Simulation summary

Calculations on BaCuZn in P6̄m2 with r²SCAN yield an Im ε_inter at ħω = 0.5 eV of 36, an Im ε_inter at ħω = 0.75 eV of 31, an Im ε_inter at ħω = 1 eV of 37, an Im ε_inter at ħω = 1.25 eV of 32, an Im ε_inter at ħω = 1.5 eV of 15 and an Im ε_inter at ħω = 2 eV of 9.5.